DFT (r2SCAN) predicts that Mo5N4 (Pnma) has a volume of the conventional unit cell (Z = 4) of 385.9 Å³. r2SCAN+rVV10 predicts that Ti2Ni3As4 (#6) has a volume of the conventional unit cell (72 atoms) of 1066 Å³ and a volume per atom of 14.80 Å³. r2SCAN+rVV10 predicts that CsMgPdF5 (#62) has a volume of the conventional unit cell of 502.1 Å³ and a number of atoms in the cell of 32. DFT (PBE) gives W3MoGe3Si5 (#8) a volume of the conventional unit cell of 343.7 Å³ and a number of formula units Z of 2. DFT (PBE) predicts that rock-salt HfC (#225) has a volume of the conventional unit cell (Z = 4) of 101.1 Å³. DFT (PBE) gives Ag2MnTeO6 (P21/c) a volume of the conventional unit cell (Z = 2) of 231.2 Å³ and a volume per atom of 11.56 Å³. optB86b-vdW predicts that Ta2S5 (#65) has a volume of the conventional unit cell of 340.1 Å³ and a number of formula units Z of 2. DFT (PBEsol) gives Fe2Zn3Ge (P63/mmc) a volume of the conventional unit cell of 159.4 Å³ and a number of formula units Z of 2. DFT (r2SCAN) predicts that V2Mo2Ge3Si5 (#38) has a volume of the conventional unit cell of 328.0 Å³ and a number of formula units Z of 2. DFT (PBE) predicts that LiCrVF6 (#102) has a volume of the conventional unit cell (Z = 2) of 207.4 Å³. DFT (PBE) gives Nb12Pt2AgAl (#10) a volume of the conventional unit cell of 280.8 Å³ and a number of atoms in the cell of 16. r2SCAN-L predicts that Y12AlSn3 (#123) has a volume of the conventional unit cell (16 atoms) of 444.7 Å³. EAM (force field) gives Cu4Al3 (#166) a volume of the conventional unit cell (hexagonal axes) of 295.7 Å³ and a number of formula units Z of 3. DFT (PBEsol) predicts that CdSO4 (#82) has a volume of the conventional unit cell of 213.0 Å³ and a number of atoms in the cell of 12. SevenNet-0 (machine-learned potential) gives BiBa3N (#194) a volume of the conventional unit cell (Z = 2) of 356.6 Å³. WC gives BaLa2Hg3 (#123) a volume of the conventional unit cell of 173.9 Å³ and a number of formula units Z of 1. MACE-MPA-0 (machine-learned potential) gives NaSnP (#160) a volume of the conventional unit cell (hexagonal axes, Z = 3) of 230.7 Å³ and a volume per atom of 25.64 Å³. mBEEF predicts that MoSn2 (I4/mcm) has a volume of the conventional unit cell (12 atoms) of 243.3 Å³. DFT (PBE) predicts that cubic SrHfO3 has a volume of the conventional unit cell of 71.79 Å³ and a number of formula units Z of 1. DFT (r2SCAN) predicts that face-centered cubic Ir has a volume of the conventional unit cell (4 atoms) of 57.02 Å³. DFT (PBE) gives BaSr2Ti3O9 (#65) a volume of the conventional unit cell (30 atoms) of 376.1 Å³. DFT (PBE) predicts that half-Heusler ScNiBi has a volume of the conventional unit cell (Z = 4) of 244.2 Å³. DFT-LDA gives In (#12) a volume of the conventional unit cell (2 atoms) of 50.19 Å³ and a volume per atom of 25.10 Å³. PET-OMAD-S (machine-learned potential) predicts that GaAl4BAs6 (#156) has a volume of the conventional unit cell (12 atoms) of 255.7 Å³.